DFT-PBEsol run on Hf4RhHg (P4/mmm, tetragonal) finished: unit-cell volume = 117.7 Å³, number of atoms in the cell = 6
r2SCAN+D3(BJ) run on Cu2RhCl6 (R-3, rhombohedral) finished: unit-cell volume (hexagonal axes) = 559.4 Å³, number of formula units Z = 3, volume per atom = 20.72 Å³
DFT-r2SCAN run on antiperovskite Sr3SnO (Pm-3m) finished: unit-cell volume = 136.8 Å³, number of formula units Z = 1, volume per atom = 27.35 Å³
r2SCAN+rVV10 run on hexagonal P4O10 finished: unit-cell volume (hexagonal axes, 84 atoms) = 1142 Å³